First-principles data

crystal & symmetry & system & theory & result \\
\hline
BiSeI & P3m1 & - & r2SCAN+rVV10 & energy per unit area required to peel a layer from the bulk 15.1 meV/Å² \\
monoclinic zirconium tritelluride & #11 & - & r2SCAN+D4 & energy per unit area required to peel a layer from the bulk 18.5 meV/Å² \\
trigonal bismuth tellurobromide & #156 & - & r2SCAN+D4 & energy per unit area required to peel a layer from the bulk 13.2 meV/Å² \\
CaHI & P4/nmm & - & r2SCAN+rVV10 & energy per unit area required to peel a layer from the bulk 14.8 meV/Å²; ionisation energy of a free-standing layer 6.81 eV; areal magnetization of an isolated monolayer 0 μB per nm²; computed minimum vertical gap of the isolated monolayer minus its band gap 0.16 eV; computed bulk-to-monolayer band-gap widening 0.71 eV \\
Ac2BiBr2 & R-3m & - & vdW-DF3-opt2 & energy per unit area required to peel a layer from the bulk 13.3 meV/Å² \\
orthorhombic Mg(BF$_4$)(HF$_2$) & #67 & orbitals: B F H Mg & r2SCAN+rVV10 & energy per unit area required to peel a layer from the bulk 12.6 meV/Å²; B s contribution to the monolayer valence band maximum 0.0 %; relative B-p weight at the valence band edge of the isolated layer 0.0 %; F s contribution to the monolayer valence band maximum 0.0 %; relative F-p weight at the valence band edge of the isolated layer 99 %; H s contribution to the monolayer valence band maximum 0.0 % \\
trigonal iridium oxide & #164 & - & vdW-DF3-opt2 & energy per unit area required to peel a layer from the bulk 22.4 meV/Å² \\
moncheite (platinum ditelluride) & - & - & r2SCAN+rVV10 & energy per unit area required to peel a layer from the bulk 26.3 meV/Å² \\
rhombohedral La$_2$TeI$_2$ & #166 & - & vdW-DF3-opt2 & energy per unit area required to peel a layer from the bulk 14.0 meV/Å² \\
tetragonal ditellurium bromide & #129 & - & r2SCAN+rVV10 & energy per unit area required to peel a layer from the bulk 13.7 meV/Å² \\
trigonal LiCdI$_3$ & #156 & - & r2SCAN+rVV10 & energy per unit area required to peel a layer from the bulk 15.9 meV/Å² \\
monoclinic titanium trisulfide & #11 & - & vdW-DF-cx & energy per unit area required to peel a layer from the bulk 24.1 meV/Å²; ionisation energy of a free-standing layer 5.47 eV; areal magnetization of an isolated monolayer 0 μB per nm²; computed minimum vertical gap of the isolated monolayer minus its band gap 0.00 eV; computed bulk-to-monolayer band-gap widening 0.03 eV \\
hexagonal AsTeCl & #186 & - & r2SCAN+rVV10 & energy per unit area required to peel a layer from the bulk 24.0 meV/Å² \\